DFT results

R-3m LiRhO2(0001) on I-42d CuInSe2(103) was studied in r2SCAN+rVV10 with HSE06 band edges, where its valence band offset ΔE_v (positive if lower in CuInSe2) equals -0.294 eV and its conduction band offset ΔE_c (positive if lower in CuInSe2) equals 2.35 eV.
R-3m CdCN2(01-12) on Pnma NaMgF3(010) was studied in r2SCAN+rVV10 with HSE06 band edges, where its valence band offset ΔE_v (positive if lower in NaMgF3) equals 4.09 eV and its conduction band offset ΔE_c (positive if lower in NaMgF3) equals -1.92 eV.